Simulation summary

DFT-HSE06 gives Ag2HfS2Te (C2/m) a unit cell volume (24 atoms) of 619.8 Å³.

DFT (LDA) predicts that rhombohedral Bi2Se3 (R-3m) has a volume of the unit cell (hexagonal axes) of 409.2 Å³ and a number of atoms in the cell of 15.

DFT-PBEsol predicts that YIn3AlN5 (R3m) has a volume of the unit cell (hexagonal axes, Z = 3) of 448.2 Å³.

rigid-ion Morse (force field) gives MgSiO3 (C2/m) a volume of the unit cell of 203.1 Å³, a number of formula units Z of 4 and a volume per atom of 10.15 Å³.

DFT-r2SCAN predicts that Au2MgSiO4 (C2/m) has a cell volume of 180.7 Å³ and a number of atoms in the cell of 16.

r²SCAN+U predicts that Tl3CuO2 (P4_12_12) has a unit cell volume (Z = 4) of 557.3 Å³.

r²SCAN+U predicts that Mn2FeSiO5 (P-1) has a unit cell volume of 198.4 Å³ and a number of formula units Z of 2.

r²SCAN+rVV10 predicts that Hf(TeO3)2 (P2_1) has a cell volume V of 275.9 Å³, a number of atoms in the cell of 18 and a volume per atom of 15.33 Å³.

DFT-r2SCAN predicts that Sr9Ti8GeO27 (R-3) has a unit cell volume (hexagonal axes, 135 atoms) of 1596 Å³.

DFT-r2SCAN predicts that NaCdSbS3 (C2/c) has a unit cell volume (48 atoms) of 1132 Å³ and a volume per atom of 23.58 Å³.

DFT-r2SCAN predicts that CrMo17N36 (R3m) has a conventional cell volume (hexagonal axes) of 1516 Å³ and a number of atoms in the cell of 162.

WC predicts that TiO2 (P6_3/mmc) has a volume of the conventional unit cell (12 atoms) of 290.9 Å³.

r²SCAN+D3(BJ) gives TaSi2 (Cmcm) a cell volume V (12 atoms) of 176.1 Å³.

rigid-ion Morse (force field) predicts that Ca2TiSiO6 (Fm-3m) has a unit cell volume of 419.4 Å³ and a number of formula units Z of 4.

MACE-MPA-0+D3(BJ) (machine-learned potential) gives SrBaZr2O6 (P4/mmm) a cell volume of 148.5 Å³, a number of atoms in the cell of 10 and a volume per atom of 14.85 Å³.

EAM (force field) gives Fe4Co3PtNi2 (P4mm) a conventional cell volume of 114.7 Å³, a number of formula units Z of 1 and a volume per atom of 11.47 Å³.

r²SCAN+rVV10 gives Ir3AgCu2Al2 (Pmmm) a unit cell volume of 107.0 Å³, a number of atoms in the cell of 8 and a volume per atom of 13.38 Å³.

DFT-r2SCAN gives CuNi2Te4 (Fd-3m) a unit cell volume (56 atoms) of 1261 Å³ and a volume per atom of 22.52 Å³.

BLYP predicts that Heusler Pd2HfAl has a conventional cell volume (Z = 4) of 277.1 Å³.

DFT-r2SCAN gives TiRhCoAl (P4mm) a unit-cell volume (4 atoms) of 52.44 Å³.

r²SCAN+U gives CuV2Te2O10 (P-1) a volume of the conventional unit cell of 178.8 Å³ and a number of formula units Z of 1.

rigid-ion Morse (force field) predicts that TiSn2Si3O12 (P2) has a unit cell volume of 292.9 Å³ and a number of formula units Z of 1.

DFT-PBEsol predicts that Cd4SSe2Te (Amm2) has a volume of the conventional unit cell (16 atoms) of 460.1 Å³.

DFT-r2SCAN gives Zr3TiSe8 (P-43m) a conventional cell volume of 281.8 Å³ and a number of atoms in the cell of 12.

PBE+U gives Li6ZnS4 (P6_3mc) a unit-cell volume of 354.3 Å³ and a number of atoms in the cell of 22.

SevenNet-0 (machine-learned potential) predicts that Li2HgGeTe4 (I-42m) has a volume of the conventional unit cell of 508.7 Å³ and a number of atoms in the cell of 16.

DFT-r2SCAN predicts that ZrTi5Sn3 (P6_3/mcm) has a volume of the conventional unit cell of 340.6 Å³ and a number of atoms in the cell of 18.

MACE-MPA-0 (machine-learned potential) predicts that HfZrO4 (Pc) has a volume of the unit cell of 138.5 Å³ and a number of atoms in the cell of 12.

DFT-r2SCAN predicts that La2Pd3In4 (Pnma) has a unit-cell volume of 828.4 Å³, a number of formula units Z of 4 and a volume per atom of 23.01 Å³.

r²SCAN+U predicts that Ca3ZnNi4(SO4)8 (C2/m) has a cell volume (Z = 2) of 1134 Å³.

r²SCAN+rVV10 gives layered LiCoO2 (R-3m) a cell volume (hexagonal axes, 12 atoms) of 94.32 Å³.

DFT-PBE predicts that Li2PbNSb (P4/mmm) has a unit cell volume of 91.47 Å³, a number of atoms in the cell of 5 and a volume per atom of 18.29 Å³.